tetragonal C10H8CdN2O4S (P-421m); r2SCAN+rVV10; mass density: 2.18 g cm⁻³